Simulation summary

Formula; Symmetry; System; Method; Result
monoclinic GaN2P; Pc, monoclinic; temperature: 300, bands: hse06, carriers: holes, doping: 19; perturbation theory (r2SCAN); optical dielectric constant (AMSET input) 5.3
tetragonal STl; I4/mcm, tetragonal; -; r2SCAN; "optical dielectric constant (AMSET input) 8.5; deformation potential constant E_1 for electrons 1.1 eV; AMSET electron mobility along the second-best axis at 300 K 34 cm2/V·s"
cubic Hf3N4; Fd-3m, cubic; temperature: 300, bands: hse06, carriers: electrons, doping: 19; perturbation theory (r2SCAN); optical dielectric constant (AMSET input) 8.0
spinel N4Sn3; Fd-3m, cubic; -; perturbation theory (r2SCAN); optical dielectric constant (AMSET input) 7.3
tetragonal ordered K0.5Na0.5NbN2; I-4, tetragonal; temperature: 300, bands: hse06, carriers: holes, doping: 19; perturbation theory (r2SCAN); optical dielectric constant (AMSET input) 5.9
rhombohedral BrIMg; R3m, rhombohedral; -; r2SCAN; "optical dielectric constant (AMSET input) 3.6; hole deformation potential 2.5 eV; relative contribution of polar optical phonons to hole scattering in the pure crystal at 300 K 92 %"